Calculated properties

hexagonal NiCuO2 (space group P63/mmc, hexagonal) was studied in DFT (r2SCAN), where its total spin moment equals 1.0 μB/formula unit.
Within DFT (r2SCAN), LiCaMgSiN3 (space group C2/m) is found to have a total spin moment of 0.00 μB/formula unit.
HgCd2Te3 (space group P3m1) was studied in DFT (r2SCAN), where its total spin moment equals 0.00 μB/formula unit.
Within WC, cubic Ni7Ta (space group Fm-3m, cubic) (remark: doubtful; another spin order may be lower) is found to have a total spin moment of 0.68 μB/formula unit.